Within HSE06 hybrid DFT, the (1 0 -1) Hf1 Se3 Tl2 surface (#11) (outermost layer Tl, subsurface Se, from the bulk band edges) is found to have a surface EA of 3.5 eV.

Within r2SCAN meta-GGA, the (001) surface of CaWO4 (I41/a) (ending in 2 O over CaW, from the bulk band edges) is found to have a surface EA of 3.3 eV.

the (1 1 0) Bi1 Cl6 Tl3 surface (#84) (outermost layer half a layer of Tl, subsurface Cl, from the bulk band edges) was studied in r2SCAN+rVV10, where its surface EA equals 3.1 eV.

Within HSE06 hybrid DFT, the (010) surface of Rb3NpO4(OH)2·H2O (P21/c) (ending in OH over RbH, from the bulk band edges) is found to have a surface EA of 2.4 eV.

Within HSE06 hybrid DFT, the (101) surface of Sr3InP3 (Pnma) (ending in Sr (out of SrP) over P (out of SrP) and Sr, from the bulk band edges) is found to have a surface EA of 1.5 eV.

the (0 1 0) ordered Sn0.4Ge0.6Se0.2Te0.8 surface (#44) (12.0 Å thick film) was studied in DFT-LDA, where its surface EA equals 4.0 eV.

Within r2SCAN meta-GGA, the (110) surface of Cu2CdSiTeSe3 (Cm) (ending in half a plane of Te over Cu, from the bulk band edges) is found to have a surface EA of 4.7 eV.

Within r2SCAN+U, the (10-11) surface of BaMgNiF6 (P-31c) (ending in F over Ni and F, from the bulk band edges) is found to have a surface EA of 2.0 eV.

Within HSE06 hybrid DFT, the (1 1 0) thortveitite-type Sc2Ge2O7 surface (outermost layer 2 O, subsurface Sc, from the bulk band edges) is found to have a surface EA of 2.5 eV.

the (11-20) ordered CuGa0.5Al0.5O2 surface (#164) (outermost layer Cu2GaAlO4, subsurface Cu2GaAlO4, from the bulk band edges) was studied in r2SCAN meta-GGA, where its surface EA equals 3.1 eV.

Within r2SCAN meta-GGA, the (0 0 1) O4 Se4 Ti1 Y4 surface (#12) (outermost layer Se, subsurface Ti, from the bulk band edges) is found to have a surface EA of 5.5 eV.

Within r2SCAN+U, the (0 1 1) Mo1 O4 Sc1 surface (#60) (outermost layer O, subsurface O and 2 O, from the bulk band edges) is found to have a surface EA of 4.7 eV.

the (1 0 2) S3 V1 surface (#11) (outermost layer half a layer of S, subsurface S, V, S, S, half a layer of S and S, from the bulk band edges) was studied in r2SCAN+rVV10, where its surface EA equals 4.5 eV.

the (1 1 0) antifluorite K2PtCl6 surface (outermost layer 2 Cl, subsurface K2PtCl2, from the bulk band edges) was studied in r2SCAN+rVV10, where its surface EA equals 5.5 eV.

the (0 0 1) ordered In0.125Ga0.875N surface (#8) (outermost layer Ga2N2, subsurface InGaN2, from the bulk band edges) was studied in HSE06 hybrid DFT, where its surface EA equals 4.0 eV.

Within DFT-LDA, the (11-20) ordered Sc0.4In0.6N surface (#160) (5.2 Å thick film) is found to have a surface EA of 4.1 eV.

Within r2SCAN meta-GGA, the (0 0 1) Na2 O4 Pd3 surface (#71) (outermost layer Na, subsurface 2 O, from the bulk band edges) (remark: The ionisation energy lies outside the usual range, so it may be wrong) is found to have a surface EA of 1.1 eV.

The (100) surface of NaLaTiO4 (P4/nmm) (9.4 Å film) was studied in r2SCAN meta-GGA, where its surface EA equals 2.0 eV.

An isolated sheet of Sb3 Sc1 Se4 Te2 was studied in r2SCAN meta-GGA (remark: doubtful), where its EA equals 4.8 eV.

The (001) surface of Ba3GeO (I4/mcm) (ending in half a plane of Ba2O over BaGe, from the bulk band edges) was studied in HSE06 hybrid DFT, where its surface EA equals 1.7 eV.

Within DFT (PBEsol), the (0 1 0) Al2 Ca1 O4 surface (#11) (9.4 Å thick film) is found to have a surface EA of 1.4 eV.

A (001) film of Sr2SbBr (about 10 Å thick ({100} on the underlying cubic axes)) was studied in HISS, where its EA equals 2.5 eV.

Within r2SCAN meta-GGA, the (0 1 0) B2 Fe1 surface (#62) (outermost layer B, subsurface Fe, from the bulk band edges) is found to have a surface EA of 5.1 eV.

Within EV93, an isolated sheet of F1 Ir1 S1 (#156) (1 ML) (remark: doubtful) is found to have a surface EA of 3.3 eV.

the (0 1 0) ordered GeTe0.75Se0.25 surface (#13) (outermost layer Te, subsurface Se, from the bulk band edges) was studied in r2SCAN+rVV10, where its surface EA equals 4.2 eV.

Within r2SCAN meta-GGA, the (1 1 0) O6 Th1 Ti2 surface (#15) (outermost layer O, subsurface O and ThTiO, from the bulk band edges) is found to have a surface EA of 3.1 eV.

the (0 0 1) H3 K1 Li2 O3 surface (#11) (outermost layer H, subsurface O, from the bulk band edges) was studied in HSE06 hybrid DFT, where its surface EA equals -0.7 eV.

Within HSE06 hybrid DFT, the (01-15) ordered Sn0.125Ge0.875Te surface (#160) (outermost layer 4 Te, subsurface 4 Ge, from the bulk band edges) is found to have a surface EA of 4.0 eV.

the (11-20) paraelectric hexagonal YMnO3 surface (outermost layer YMnO3, subsurface YMnO3, from the bulk band edges) was studied in r2SCAN+U, where its surface EA equals 3.6 eV.

Within HSE06 hybrid DFT, the (1 1 -2) C10H8Br4CdN2 surface (#14) (outermost layer H (out of C5H4Br), subsurface CH (out of C3NH2), CBr (out of CdC4H2Br2), C (out of C3NH2), C2H (out of C5H4Br), N, HBr (out of HBr2) and Cd, from the bulk band edges) is found to have a surface EA of 2.6 eV.

the (0 1 0) Cl2 Ni3 O10 Se4 surface (#12) (outermost layer NiCl2, subsurface 3 O, from the bulk band edges) was studied in r2SCAN+U, where its surface EA equals 3.8 eV.

Within r2SCAN meta-GGA, the (1 1 -1) B2 Mg3 O8 Pd1 surface (#12) (outermost layer O, subsurface 2 O, from the bulk band edges) is found to have a surface EA of 4.9 eV.